DFT results

CsTiOF3 [Pmmm] was studied in r²SCAN+rVV10, where its formation energy equals -3.46 eV atom⁻¹.
Within rev-vdW-DF2, a two-dimensional (2D) nanosheet of MoTe$_2$ is found to have a formation energy of -0.17 eV atom⁻¹.
Within r²SCAN+U+rVV10, Ba$_4$MnCrO$_{10}$C$_2$ [C2] is found to have a formation energy of -2.49 eV atom⁻¹.
Within r²SCAN, AgCuIrRu [P4mm] is found to have a formation energy of 0.16 eV atom⁻¹.